| Crystal | Symmetry | Method | Energy above hull (E_hull) [meV/atom] | Cohesive energy [eV per atom] | D(EF) [per eV per atom] | Sommerfeld constant without mass enhancement [mJ/(mol K²)] | ρ_calc [g/cm³] | SOC-corrected formation energy [eV per atom] |
|---|---|---|---|---|---|---|---|---|
| HfCuAs2 | P4/nmm | r²SCAN | 79 | 4.55 | 0.36 | 3.40 | 9.75 | -0.549 |
| ordered AuSn0.5Ge0.5 | R-3m | r²SCAN | 96 | 3.47 | 0.45 | 2.10 | 11.51 | 0.029 |